First-principles data

Task: estimate the HSE06@PBE result for an ultrathin sheet of LaOBiS2 (-0.8% biaxial strain in its plane).
Answer: calculated VBM–CBM gap 1.29 eV

Task: estimate the r2SCAN+U+rVV10 result for Cs2MnPdCl6 (Cmcm).
Answer: magnetic moment 0.00 μ_B/atom

Task: estimate the r2SCAN result for ZnTe, doped with 10^15.87 cm⁻³ Cu and 10^16 cm⁻³ Cl, grown at 475 °C with anion share 0.45.
Answer: common logarithm of the number of holes per cubic centimeter 16.47, EA − EV 0.0873 eV, log₁₀(solubility/cm⁻³) 18.76 and thermodynamic supersaturation 0.253 eV

Q: What does rVV10 give for an ultrathin sheet of WMoO6 (Pm) (2 layers)?
A: The cleavage energy is 0.47 J/m^2.

When CaB2O4 (calciborite, Pccn) is measured, the density is 2.89 g/cm³ (calculated from X-ray cell).
Q: What does r²SCAN give for CaB2O4 (C2)?
A: The mass per unit volume is 3.32 g/cm3 and the E_coh per atom is 6.58 eV atom⁻¹.

Task: estimate the r²SCAN result for BeB2Se4 (I-42m).
Answer: mass per unit volume 4.87 g/cm3, energy above the convex hull of competing phases 86 meV/atom and E_coh per atom 4.06 eV atom⁻¹

Task: estimate the DFT-LDA result for Si substituting for As in In2PAs (R-3m) (25% Si).
Answer: electronic DOS in a window of about ±0.4 eV centered on the Fermi energy 0.462 states/eV per atom

Q: What does GGA-PBE give for the (110) surface of WGeSi (I4mm) (6.9 Å film)?
A: The surface energy σ is 1.91 J/m^2.

Task: estimate the r²SCAN result for YScS2 (P63/mmc).
Answer: logarithmic average phonon frequency ω_log in r2SCAN 18.4 meV, clean-limit London penetration depth (r2SCAN) 78 nm, ξ_clean (r²SCAN) 271 nm, superconducting gap variation over the Fermi surface (r2SCAN) 64 % and λ⟨ω²⟩ (r2SCAN) 243 meV²

Task: estimate the GGA-PBEsol result for RuNbN (P4/nmm).
Answer: electronic DOS in a window of about ±0.2 eV centered on the Fermi energy 0.724 states/eV per atom, free-carrier plasma energy averaged over all directions 4.511 eV, Drude plasma frequency for light polarized in the basal plane 5.175 eV, ωp ∥ c 2.737 eV, direction-averaged ρλ 10.54 10⁻¹⁶ Ω m² and resistivity–mean free path product in the basal plane 8.234 10⁻¹⁶ Ω m²

Task: estimate the GGA-PBEsol result for VZn3 (Pm-3m).
Answer: electronic DOS in a window of about ±0.2 eV centered on the Fermi energy 0.480 states/eV per atom, average band velocity magnitude at EF 3.709 10⁵ m/s, Hill-averaged shear modulus GH 75.04 GPa, VRH-averaged elastic modulus E 189.9 GPa, elastic tensor component C11 201.1 GPa and elastic tensor component C12 101.6 GPa

Task: estimate the GGA-PBE result for ZrMnSiH (P4/nmm) (no spin).
Answer: mass per unit volume 6.03 g/cm3, E_coh per atom 4.75 eV atom⁻¹ and density of states at the Fermi energy 1.31 per eV per atom